[DFT (PBE)] chalcopyrite AgAlSe2 (I-42d): formation energy = -0.62 eV/atom
[WC] Au3CsSe2 (P-3m1) (remark: doubtful: it includes the strain energy of another functional's geometry): formation energy = -0.39 eV/atom
[r2SCAN+rVV10] Eu2Pd6P3 (P-62m): formation energy = -0.90 eV/atom
[DFT (r2SCAN)] NaAgCl2 (P4/mmm): formation energy = -1.37 eV/atom
[DFT (r2SCAN)] Al6Ga3V (P6_3/m), NSP calculation: formation energy = 0.09 eV/atom
[DFT (r2SCAN)] Li4Sn (I-42d): formation energy = -0.36 eV/atom
[r2SCAN+rVV10] InSb4Tb3 (Pm-3m): formation energy = -0.99 eV/atom
[DFT (r2SCAN)] O8SrTa2Th (P2): formation energy = -3.47 eV/atom
[HSE06+D3] CFKLi2O3 (P6_322): formation energy = -2.27 eV/atom
[DFT (r2SCAN)] Ti2CuAl (P4/mmm): formation energy = -0.25 eV/atom
[DFT (r2SCAN)] ScNbNi2Si2 (Pmn21): formation energy = -0.81 eV/atom
[DFT (PBE)] Cl6RhV (Fdd2): formation energy = -0.97 eV/atom
[r2SCAN+rVV10] orthorhombic InS: formation energy = -0.71 eV/atom; vs lab value: formation enthalpy = -138.1 kJ/mol (298.15 K)
[DFT (r2SCAN)] NaLuAu2Cl6 (P-1): formation energy = -1.50 eV/atom
[r2SCAN+U] Ni2FeOF5 (Pmn21): formation energy = -2.24 eV/atom
[HSE06+D3] BrOTl (Pmmn): formation energy = -0.61 eV/atom